Computed values

When Fe5NiPd3Pt [P4mm] is calculated with PET-OMat-S (machine-learned potential), the cell volume is 133.3 Å³ and the number of formula units Z is 1.

We ran GGA-PBEsol on cubic Ca2Ge and found that its unit cell volume is 360.1 Å³, its number of atoms in the cell is 12 and its volume per atom is 30.01 Å³.

We ran GGA-PBE on InNbO4 [Cmmm] and found that its unit cell volume (12 atoms) is 154.8 Å³.

When Sc2O3 [P-3m1] is calculated with MACE-MPA-0 (machine-learned potential), the cell volume is 56.28 Å³ and the number of formula units Z is 1.

We ran PET-OMAD-S (machine-learned potential) on Sb2W [I4/mcm] and found that its cell volume (12 atoms) is 246.3 Å³.

We ran GGA-PBEsol on NbSn3S5Se3 [Cm] and found that its cell volume V (Z = 2) is 576.3 Å³.

We ran r²SCAN+D4 on SSeTa5 [I4mm] and found that its unit cell volume (14 atoms) is 252.0 Å³.

When Cd2MgO6Zn3 [P1] is calculated with GGA-PBEsol, the cell volume (Z = 1) is 156.7 Å³.

We ran PBE+rVV10L on L1₂-ordered AgPt3 and found that its unit cell volume is 63.10 Å³, its number of formula units Z is 1 and its volume per atom is 15.77 Å³.

When InN [F-43m] is calculated with LDA, the conventional cell volume is 119.8 Å³, the number of formula units Z is 4 and the volume per atom is 14.97 Å³.

We ran HSE on CsK2As [Fm-3m] and found that its cell volume (16 atoms) is 577.8 Å³.

When IrLaSi3 [I4mm] is calculated with r²SCAN, the unit-cell volume (10 atoms) is 181.4 Å³.